First-principles data

NaIO3 (R3m)
functional: r²SCAN+rVV10
volume of the unit cell (hexagonal axes, 15 atoms): 257.7 Å³

Li3HF2 (P-3m1)
functional: PET-MAD-S 1.6 (machine-learned potential)
volume of the unit cell: 47.84 Å³
number of formula units Z: 1

WZnAl2 (I4/mmm)
functional: r²SCAN
volume of the unit cell: 116.7 Å³
number of atoms in the cell: 8

LaPtGe (I41md)
functional: PBEsol
volume of the unit cell: 269.0 Å³
number of formula units Z: 4
volume per atom: 22.42 Å³

Ba4S3Cl2 (Cmcm)
functional: r²SCAN
volume of the unit cell: 1239 Å³
number of formula units Z: 4
volume per atom: 34.43 Å³

V3Co (Pm-3n)
functional: MACE-MPA-0 (machine-learned potential)
volume of the unit cell (Z = 2): 98.93 Å³
volume per atom: 12.37 Å³

Sc5In2N7 (R-3m)
functional: PET-OMat-S (machine-learned potential)
volume of the unit cell (hexagonal axes): 502.0 Å³
number of formula units Z: 3

Sr2Ag3In (Cm)
functional: GAM
volume of the unit cell (12 atoms): 359.0 Å³